Calculated properties

C$_{18}$H$_{18}$N$_4$NiO$_6$ (space group P$\bar{1}$, No. 2) by r2SCAN+rVV10 shifted to the HSE06 gap -> onset of direct absorption at 1 per μm 3.55 eV, calculated onset above band gap 0.13 eV, onset of direct absorption at 10 per μm 5.22 eV, direct absorption at 589 nm 0.00 per μm, efficiency of an ideal solar cell 0.5 μm thick by direct absorption 0.9 %
Y-Co-Ni compound Y$_2$Co$_3$Ni (space group R$\bar{3}$m, No. 166), (0001) surface plane, half a layer of Ni termination above Y by r2SCAN meta-GGA -> outer atoms move out from slab middle (Ni) -0.34 Å
francium cerium silver chloride Fr$_2$CeAgCl$_6$ (space group Fm$\bar{3}$m, No. 225) by r2SCAN+U -> net magnetic moment 0.10 μB/atom
Pb$_3$O$_4$ (lead tetroxide) (space group Pbam, No. 55), positive charge carriers (holes) by r2SCAN + spin-orbit coupling -> highest power factor over relaxation time (with a coefficient of at least 100 microvolt per K, 300 K) 3.1 ×10¹⁰ W/(m K² s), highest power factor over relaxation time (with a coefficient of at least 100 microvolt per K, 600 K) 8.8 ×10¹⁰ W/(m K² s)
Ni3SiS4 (space group C2) by r2SCAN meta-GGA -> resistivity times mean free path along worst axis 361 ×10⁻¹⁶ Ω m²
alpha-Al2O3 (space group R-3c), Mg on Al's site by HSE06 hybrid DFT (remark: further charges may be stable) -> transition level above valence band (+1/0) 0.40 eV, transition level below conduction band (+1/0) 7.69 eV, transition level above valence band (0/-1) 0.72 eV, transition level below conduction band (0/-1) 7.38 eV; vs measured: Al2O3 (sapphire, R-3c): defect level above the valence band 0.7 eV (single crystal, for Mg, 220 to 300 K, acceptor, thermal energy to free trapped hole, compensated crystals after UV excitation, thermal recombination kinetics)
CrTiSbO6 (space group P42nm), at 600 K by r2SCAN+U -> lattice thermal conductivity (a) 9.3 W/(m K), lattice thermal conductivity (b) 9.3 W/(m K), lattice thermal conductivity (c) 10 W/(m K)
Ba-Ag-Zn compound Ba$_4$AgZn (space group P4/mmm, No. 123) by HSE06 hybrid DFT -> lowest optical phonon at the zone centre (negative if imaginary) 21.68 cm⁻¹
C$_8$H$_3$Cl$_2$FN$_2$ (space group P2$_1$/c, No. 14) by r2SCAN+rVV10 -> energy above hull 247 meV/atom, cohesive energy 5.26 eV/atom, density 1.88 g/cm³
lanthanum zinc gallium nitride La$_4$ZnGaN (space group Cmcm, No. 63) by r2SCAN meta-GGA -> formation energy -0.72 eV/atom
Pd-Cu-Cd compound Pd$_5$CuCd$_4$ (space group P4/mmm, No. 123), uniaxial strain ε = +3% along [110] by r2SCAN meta-GGA -> lattice constant a 3.102 Å, lattice constant c 17.09 Å, density 10.56 g/cm³, mean distance to the nearest neighbour 2.739 Å, shortest distance from Pd to its first shell of neighbours 2.594 Å, longest distance from Pd to its first shell of neighbours 3.102 Å
ZnB12O14(OH)10 (space group P21/c) by PBE0 -> formation energy -2.03 eV/atom
Be5Te4S (space group Cc) by r2SCAN+rVV10 -> density 4.74 g/cm³, energy above competing phases 49 meV/atom, cohesive energy 3.82 eV/atom
B1 Br1 O3 Pb2 (space group P321, No. 150), vacant O site (VO) by r2SCAN with HSE06 band edges (remark: further charges may be stable) -> transition level above valence band (+2/0) 2.25 eV, transition level below conduction band (+2/0) 2.03 eV
vertical CaI$_2$/GaSe heterostructure of monolayers by r2SCAN+rVV10 with HSE06 band edges (remark: this method failed a lab check: barrier for holes) -> hole barrier from the lower sheet into the upper 0.757 eV
Fe3CoRh12 (space group P4/mmm) by r2SCAN + spin-orbit coupling -> orbital moments (spins along c, Co) 0.081 μB, orbital moments (spins along a, Co) 0.085 μB
Ge1 Mg2 O5 Zn2 (space group R3m, No. 160) by DFT (PBEsol) (remark: doubtful) -> mean electronic relative permittivity 5.432, long-wavelength refractive index (mean over directions) 2.331
V-W-Fe compound V$_6$WFe$_5$ (space group Immm, No. 71) by r2SCAN + spin-orbit coupling -> magnetic hardness parameter 2.62, bound on the energy product 14 kJ/m³, spin magnetisation 0.27 T
Cd3 S2 Te2 Zn1 (space group Fmm2, No. 42) by DFT (PBEsol) (remark: without LO-TO splitting) -> highest zone-center phonon frequency 268 cm-1
Rh-In compound Rh$_3$In (space group P6$_3$/mmc, No. 194) by HSE06 hybrid DFT -> calculated band gap 0.00 eV
beta-ZrNiH (space group Cmcm, No. 63) by r2SCAN meta-GGA -> permittivity at 633 nm (ε1) -1.7, permittivity at 633 nm (ε2) 22
Gd2TiO5 (space group Pnma), (210) surface, ending in 3 O over O, from the bulk band edges by r2SCAN meta-GGA -> surface ionization energy 6.41 eV
scandium zirconium nitride Sc$_2$Zr$_2$N$_3$ (space group C2/m, No. 12) by r2SCAN meta-GGA -> elastic constant (C44) 133 GPa, elastic constant (C55) 110 GPa, elastic constant (C66) 96.0 GPa, elastic constant (C15) 38.3 GPa, elastic constant (C25) -1.1 GPa, elastic constant (C35) 7.2 GPa
rubidium calcium iridium hydride RbCaIrH$_6$ (space group F$\bar{4}$3m, No. 216) by r2SCAN meta-GGA -> field gradient Vzz (Rb) 0.00 ×10²¹ V/m², field gradient Vzz (Ca) 0.00 ×10²¹ V/m², field gradient Vzz (Ir) 0.00 ×10²¹ V/m², field gradient Vzz (H) 1.16 ×10²¹ V/m², field gradient's asymmetry (H) 0.02, quadrupole coupling size (H) 0.081 MHz